AgV [P4/nmm] | PBEsol+DMFT | Sommerfeld parameter γ: 6.020 mJ/(mol K²)
PdCoTi [C2/m] | r2SCAN meta-GGA | E_hull: 51 meV atom⁻¹ | cohesive energy (E_coh): 4.93 eV/atom | electronic density of states at the Fermi level N(EF): 0.67 per eV per atom | bare electronic specific heat coefficient γ: 4.71 mJ/(mol K²) | volumetric mass density: 8.50 g/cm3
orthorhombic chromium vanadate (CrVO4) [Cmcm] | r2SCAN+U | Cv(50 K): 8.4 J/(mol K) | Cv(100 K): 34.2 J/(mol K) | Cv(200 K): 79.8 J/(mol K) | Cv(298 K): 105.0 J/(mol K) | Cv(600 K): 134.4 J/(mol K) | Cv(1000 K): 143.4 J/(mol K)
Zn2Cu2Pd5 [Cm] | r2SCAN meta-GGA | E_hull: 90 meV atom⁻¹ | cohesive energy (E_coh): 3.76 eV/atom | electronic density of states at the Fermi level N(EF): 0.30 per eV per atom | bare electronic specific heat coefficient γ: 6.39 mJ/(mol K²) | volumetric mass density: 10.51 g/cm3
Zn5Ag5La2 [Pmmm] | r2SCAN meta-GGA | E_hull: 23 meV atom⁻¹ | cohesive energy (E_coh): 2.72 eV/atom | electronic density of states at the Fermi level N(EF): 0.51 per eV per atom | bare electronic specific heat coefficient γ: 14.4 mJ/(mol K²) | volumetric mass density: 8.10 g/cm3
GaAl3Sb4 [Cm] | DFT (PBEsol) | lowest optical phonon frequency at Γ (imaginary shown as negative): 41.47 cm⁻¹ | linear CTE α_avg (300 K): 3.343 ×10⁻⁶ K⁻¹ | overall Grueneisen parameter (T = 300 K): 0.406 | Cp at 300 K: 184.40 J/(mol K) | S(298.15 K): 280.88 J/(mol K)
IrCo [C2/m] | r2SCAN meta-GGA | E_hull: 59 meV atom⁻¹ | cohesive energy (E_coh): 5.87 eV/atom | electronic density of states at the Fermi level N(EF): 1.01 per eV per atom | bare electronic specific heat coefficient γ: 4.76 mJ/(mol K²) | volumetric mass density: 16.49 g/cm3 | SOC-corrected formation energy: 0.051 eV/atom
Bi3Au11 [Immm] | r2SCAN meta-GGA | E_hull: 70 meV atom⁻¹ | cohesive energy (E_coh): 3.11 eV/atom | electronic density of states at the Fermi level N(EF): 0.27 per eV per atom | bare electronic specific heat coefficient γ: 8.8 mJ/(mol K²) | volumetric mass density: 16.05 g/cm3 | SOC-corrected formation energy: 0.102 eV/atom